First-principles data

With r2SCAN meta-GGA, we obtain for NiPd₃ (P4/mmm) a saturation magnetisation μ_0M_s of 0.40 T and a spin polarization P at the Fermi energy of -61 %.
With r2SCAN+rVV10, we obtain for AuNaNpTe₃ (Cmcm) an electron effective mass along the a axis of 1.6 m_e, an effective electron mass in the c direction of 3.2 m_e and a conduction-band effective mass along b of 6.2 m_e.
Calculations on a neutral Ca-site vacancy (v(Ca)) (site 2 of 3) in Ca₅O₆V (C2/m) (calculated in a cell of 36 atoms) with HSE06 hybrid DFT (remark: not the ground state; doubtful) yield a theoretical largest energy gap near the Fermi level of 2.482 eV.
Calculations on LaGa2H2 (P-3m1) with r2SCAN meta-GGA yield a cell volume per atom of 15 Å3/atom.
With r2SCAN+D3(BJ), we obtain for C24F16N2 (P21/c) a cell volume per atom of 12 Å3/atom.
Calculations on AlAs₂In (R3m) with r2SCAN+rVV10 yield an electron effective mass in the ab plane of 0.081 m_e and an effective electron mass in the c direction of 0.10 m_e.
Calculations on AgRh₂Sc (P4/mmm) with BEEF-vdW yield a heat of formation of -0.4 eV/atom.
With r2SCAN+rVV10 shifted to the HSE06 gap, we obtain for Rb₂ScSe₄Y (P2/m) an index of refraction at 589 nm for light polarized perpendicular to the ab-plane of 2.37, a n (E ∥ a, λ = 589 nm) of 2.56 and a n_b(589 nm) of 2.56.
With r2SCAN with HSE06 band edges, we obtain for the HfC–AlGaN₂ (101̄0) interface (remark: this method failed its lab check) an n-type SBH of 1.62 eV and a p-type SBH of 2.57 eV.
Calculations on Ca12Bi4N3S (Im-3m) with r2SCAN+rVV10 yield a heat of formation of -1.3 eV/atom.
With r2SCAN+rVV10, we obtain for VAsTe4 (C2/m) a V-3d N(E_F) per eV per V atom of 0.36, an As-4s N(E_F) per eV per As atom of 0.059, an As-4p N(E_F) per eV per As atom of 0.049, a Te-5s N(E_F) per eV per Te atom of 0.006 and a Te-5p N(E_F) per eV per Te atom of 0.33.
With r2SCAN meta-GGA, we obtain for Hf2TaSi2 (P4/mbm) a real part of the relative permittivity at 633 nm of 2.7 and an imaginary part of the relative permittivity at 633 nm of 18.